Calculations on Ti4Pb2C3 (space group P-3m1) with r2SCAN meta-GGA yield a volume of the unit cell of 138.9 Å³ and a number of atoms in the cell of 9.